Computed values

BiGaO₃ (space group No. 26)
functional: r2SCAN
conventional cell volume: 128.6 Å³
number of formula units Z: 2

CsK₂I₃ (space group No. 164)
functional: HSE06
conventional cell volume: 299.7 Å³
number of formula units Z: 1

NaAlTe₃ (space group No. 14)
functional: r2SCAN+rVV10
conventional cell volume: 673.4 Å³
number of atoms in the cell: 20
volume per atom: 33.67 Å³

Ba₃Pb₇Ge₂ (space group No. 12)
functional: PBE
conventional cell volume: 792.9 Å³
number of atoms in the cell: 24

TlAgS (space group No. 62)
functional: r2SCAN+rVV10
conventional cell volume (12 atoms): 266.5 Å³
volume per atom: 22.21 Å³

Sr₃Pt₄Ga₄ (space group No. 71)
functional: r2SCAN
conventional cell volume (22 atoms): 489.3 Å³
volume per atom: 22.24 Å³

KLiZrF₆ (space group No. 149)
functional: r2SCAN+D3(BJ)-ATM
conventional cell volume (Z = 1): 141.3 Å³

nine-layer rhombohedral barium ruthenate
functional: AM05
conventional cell volume (hexagonal axes, 45 atoms): 613.6 Å³

Zr4V3CrAs4 (space group P4/mmm)
functional: r2SCAN
conventional cell volume (Z = 2): 404.9 Å³

HfCu (space group No. 221)
functional: PBEsol
conventional cell volume (Z = 1): 32.51 Å³
volume per atom: 16.25 Å³

hcp lead
functional: PBE
conventional cell volume (2 atoms): 63.37 Å³

hcp platinum
functional: r2SCAN
conventional cell volume (2 atoms): 31.05 Å³
volume per atom: 15.52 Å³

neodymium ditelluride (NdTe₂) (space group No. 129)
functional: revTPSS
conventional cell volume (Z = 2): 181.7 Å³

LaNiCd (space group No. 189)
functional: vdW-DF2
conventional cell volume: 221.2 Å³
number of formula units Z: 3
volume per atom: 24.58 Å³

CdMn₄S₅ (space group No. 166)
functional: PBEsol
conventional cell volume (hexagonal axes, Z = 3): 483.4 Å³
volume per atom: 16.11 Å³

CsLuI₂Cl₂ (space group No. 13)
functional: r2SCAN+rVV10
conventional cell volume: 495.6 Å³
number of formula units Z: 2
volume per atom: 41.30 Å³

LaPtGe (space group No. 109)
functional: r2SCAN
conventional cell volume (Z = 4): 276.7 Å³
volume per atom: 23.06 Å³

AuCu3-type YSn₃
functional: r2SCAN
conventional cell volume (Z = 1): 103.6 Å³
volume per atom: 25.89 Å³

SiGe₅P₈ (space group No. 6)
functional: PET-MAD-S 1.6 (machine-learned potential)
conventional cell volume: 320.7 Å³
number of atoms in the cell: 14

Mn₄SiO₆ (space group No. 82)
functional: r2SCAN+U
conventional cell volume (Z = 2): 277.6 Å³

tetragonal Mn₃Ge
functional: r2SCAN
remark: not the ground state; doubtful
conventional cell volume: 99.21 Å³
number of formula units Z: 2

CuSn₃O₄ (space group No. 99)
functional: PBE+D3(BJ)
remark: not the ground state
conventional cell volume (Z = 1): 135.7 Å³

Ni₂CoAl (space group No. 216)
functional: r2SCAN
conventional cell volume (16 atoms): 180.2 Å³

NbMoCu₆ (space group No. 187)
functional: r2SCAN
conventional cell volume: 103.8 Å³
number of formula units Z: 1